First-principles data

Formula	Symmetry	Functional	Remark	Result
Al2BiSbTe4	P2/m, #10	AM05	-	E_f -0.09 eV atom⁻¹
YPd3(111) deposited on Li3As(0001)	-	r²SCAN+rVV10	-	shortest interatomic distance across the interface 2.37 Å; interfacial dipole energy 2.10 eV
C12H2AgBr2N4	P-1, #2	r²SCAN + SOC	The undoped crystal's own electrons and holes change the coefficient by 10 μV/K or more up to 10¹⁸ per cm³ at 300 K, up to 10²⁰ at 600 K and up to 10²⁰ at 900 K, and the second set's often at heavier doping and lower temperature too. Those values hang on the gap, and on giving electrons and holes the same relaxation time. r2SCAN usually makes a gap too narrow. HSE06 gives these bands a gap of 0.55 eV	intrinsic thermopower along the third most conductive direction at room temperature -202 uV/K; intrinsic thermopower along the third most conductive direction at 600 K -78 uV/K; intrinsic thermopower along the third most conductive direction at 900 K -35 uV/K
Heusler Ru2TiGa	Fm-3m, #225	r²SCAN	-	gallium 4p occupation number per atom 2.3; Ga 4p-band center vs. EF (occupied states) -3.19 eV